Simulation summary

When CuAu-type copper indium sulfide is calculated with r2SCAN, the cell volume V (4 atoms) is 84.88 Å³.
We ran WC on L12 SnPt₃ and found that its unit cell volume (Z = 1) is 65.49 Å³.
We ran PBEsol on Rb2PdF5 in P4/mmm and found that its unit cell volume is 154.0 Å³, its number of atoms in the cell is 8 and its volume per atom is 19.25 Å³.
We ran LAK on pyrite-type platinum diantimonide in Pa3̄ and found that its volume of the unit cell (Z = 4) is 291.1 Å³ and its volume per atom is 24.26 Å³.
When Li4SrCS in P-6m2 is calculated with PBEsol, the volume of the unit cell is 121.0 Å³ and the number of atoms in the cell is 7.
We ran r2SCAN+rVV10 on CeBi3O4Br4 in Pmm2 and found that its unit cell volume (12 atoms) is 251.9 Å³.
We ran BLYP on ZrMo2N3 in P-6m2 and found that its volume of the conventional unit cell (12 atoms) is 134.1 Å³.
When SnNbO₄ in P2₁3 is calculated with r2SCAN+rVV10, the unit cell volume is 342.2 Å³ and the number of formula units Z is 4.